Task: estimate the revPBE result for LuCo3 [R-3m, No. 166].
Answer: unit-cell volume (hexagonal axes) 518.4 Å³ and number of formula units Z 9

Q: What does rVV10 give for ZrVB4 [P6/mmm, No. 191]?
A: The unit-cell volume is 54.72 Å³ and the number of formula units Z is 1.

Task: estimate the MACE-MPA-0 (machine-learned potential) result for HfNiCu [I4mm, No. 107].
Answer: unit-cell volume 89.35 Å³ and number of atoms in the cell 6

Q: What does HSE06+D3 give for Ti3PtS8 [R-3m, No. 166]?
A: The unit-cell volume (hexagonal axes, Z = 3) is 712.2 Å³.

Q: What does DFT (r2SCAN) give for AgCuHg2F8 [P-1, No. 2]?
A: The unit-cell volume (12 atoms) is 165.6 Å³.

Q: What does DFT (r2SCAN) give for cobalt monogermanide [P-62m, No. 189]?
A: The unit-cell volume (Z = 3) is 80.88 Å³ and the volume per atom is 13.48 Å³.

Q: What does EAM (force field) give for MoAl5 [R-3c] (remark: doubtful: it relaxed to a cell whose proportions differ from the given one's by over 8%)?
A: The unit-cell volume (hexagonal axes, Z = 6) is 613.3 Å³.

Q: What does MACE-MPA-0+D3(BJ) (machine-learned potential) give for anatase hafnia?
A: The unit-cell volume (12 atoms) is 168.6 Å³.

Task: estimate the r²SCAN+U result for Li2Mn3F8 [P-1, No. 2].
Answer: unit-cell volume (13 atoms) 151.7 Å³

Task: estimate the DFT (PBEsol) result for TcGe2 [I4/mmm, No. 139].
Answer: unit-cell volume (Z = 2) 87.24 Å³

Task: estimate the DFT (PBEsol) result for ordered PbSe0.25Te0.75 [P4/mmm, No. 123].
Answer: unit-cell volume (8 atoms) 258.0 Å³

Task: estimate the PBE+D3(BJ) result for SrPbAsI [Pmm2].
Answer: unit-cell volume (Z = 1) 181.0 Å³